Computed values

Calculations on BiTeBr (space group P3m1) with optB86b-vdW yield a total magnetic moment of 0.00 μB/formula unit.
Calculations on Zr2IrCo (space group R-3m) with r²SCAN yield a total magnetic moment of 0.00 μB/formula unit.
With r2SCAN+U, we obtain for RuNiSr2O6 (space group I4/m) a total magnetic moment of 4.0 μB/formula unit.
Calculations on AlNi6Co5 (space group Pmmm) with r²SCAN yield a total magnetic moment of 12.55 μB/formula unit.
Calculations on wurtzite-derived ZnSiN2 with r²SCAN yield a total magnetic moment of 0.00 μB/formula unit.
Calculations on SrGeO3 (space group R-3) with HSE06 yield a total magnetic moment of 0.00 μB/formula unit.
With r²SCAN, we obtain for W2La2O9 (space group P-1) a total magnetic moment of 0.00 μB/formula unit.
With rev-vdW-DF2+SOC, we obtain for Mo3VS8 (space group P-6m2) a total magnetic moment of 0.69 μB/formula unit.
With r²SCAN, we obtain for CaSbAsO6 (space group P312) a total magnetic moment of 0.00 μB/formula unit.
With r2SCAN+rVV10, we obtain for HfC (space group P63/mmc) a total magnetic moment of 0.00 μB/formula unit.
Calculations on Al7Cs (space group R-3m) with PBE yield a total magnetic moment of 0.00 μB/formula unit.
Calculations on Ti2S (space group Pnnm) with PBEsol yield a total magnetic moment of 0.00 μB/formula unit.